[DFT (r2SCAN)] Mn2AgAl3 (P4/mmm): E_hull = 19 meV per atom, cohesive energy = 3.58 eV/atom, N(EF) = 0.34 per eV per atom, bare electronic specific heat coefficient γ = 4.80 mJ/(mol K²), mass density = 5.66 g/cm3
[DFT (r2SCAN)] orthorhombic Sc3Mn2Ga6 (Pnma): E_hull = 4 meV per atom, cohesive energy = 3.76 eV/atom, N(EF) = 0.44 per eV per atom, bare electronic specific heat coefficient γ = 11.6 mJ/(mol K²), mass density = 5.96 g/cm3
[DFT (r2SCAN)] gamma-CuTi-type ZrAg: heat capacity at 50 K and constant volume = 18.6 J/(mol K), heat capacity at 100 K and constant volume = 36.6 J/(mol K), heat capacity at 200 K and constant volume = 45.8 J/(mol K), heat capacity at 298 K and constant volume = 48.0 J/(mol K), heat capacity at 600 K and constant volume = 49.4 J/(mol K), heat capacity at 1000 K and constant volume = 49.8 J/(mol K)
[DFT (r2SCAN)] orthorhombic LaRh2Ga3 (Cmcm): E_hull = 12 meV per atom, cohesive energy = 4.72 eV/atom, N(EF) = 0.48 per eV per atom, bare electronic specific heat coefficient γ = 6.72 mJ/(mol K²), mass density = 8.42 g/cm3
[DFT (r2SCAN)] orthorhombic CaIn3Sn2 (Cmmm): E_hull = 129 meV per atom, cohesive energy = 2.80 eV/atom, N(EF) = 0.54 per eV per atom, bare electronic specific heat coefficient γ = 7.68 mJ/(mol K²), mass density = 6.45 g/cm3, formation energy per atom including spin-orbit coupling = -0.168 eV/atom
[DFT (r2SCAN)] Ta3S2 (Aem2): S_vib at 50 K = 11.5 J/(mol K), S_vib at 100 K = 42.5 J/(mol K), S_vib at 200 K = 101.0 J/(mol K), S_vib at 298 K = 143.5 J/(mol K), S_vib at 600 K = 226.0 J/(mol K), S_vib at 1000 K = 288.5 J/(mol K)
[DFT (r2SCAN)] CsCl-type YbIr: E_hull = 61 meV per atom, cohesive energy = 5.20 eV/atom, N(EF) = 1.67 per eV per atom, bare electronic specific heat coefficient γ = 7.88 mJ/(mol K²), mass density = 16.03 g/cm3, formation energy per atom including spin-orbit coupling = -0.642 eV/atom
[DFT (r2SCAN)] HfMn6Al6 (Imm2): E_hull = 66 meV per atom, cohesive energy = 3.91 eV/atom, N(EF) = 0.37 per eV per atom, bare electronic specific heat coefficient γ = 11.4 mJ/(mol K²), mass density = 5.79 g/cm3, formation energy per atom including spin-orbit coupling = -0.275 eV/atom
[r2SCAN+U] monoclinic Ca5VO6 (C2/m): 300 K volume = 13.24 Å3/atom, mass density at room temperature = 3.63 g/cm3, static bulk modulus = 125 GPa, modulus of hydrostatic compression at a temperature of 0 K = 121 GPa, modulus of hydrostatic compression at a temperature of 300 K = 119 GPa, Cp at room temperature = 253 J/(mol K)
[r2SCAN+rVV10] monoclinic Rb2NaPaTe4 (P2/m): heat capacity at 50 K and constant volume = 117.6 J/(mol K), heat capacity at 100 K and constant volume = 170.4 J/(mol K), heat capacity at 200 K and constant volume = 191.2 J/(mol K), heat capacity at 298 K and constant volume = 196.0 J/(mol K), heat capacity at 600 K and constant volume = 198.4 J/(mol K), heat capacity at 1000 K and constant volume = 199.2 J/(mol K)
[PBEsol+DMFT] tetragonal TaCo2Al5 (I4/mmm), (100) surface, d_slab = 3.9 Å: electronic heat capacity coefficient = 22.888 mJ/(mol K²)
[DFT (r2SCAN)] triclinic Sr(PF6)F (P-1): heat capacity at 50 K and constant volume = 43.2 J/(mol K), heat capacity at 100 K and constant volume = 80.1 J/(mol K), heat capacity at 200 K and constant volume = 133.2 J/(mol K), heat capacity at 298 K and constant volume = 166.5 J/(mol K), heat capacity at 600 K and constant volume = 205.2 J/(mol K), heat capacity at 1000 K and constant volume = 216.9 J/(mol K)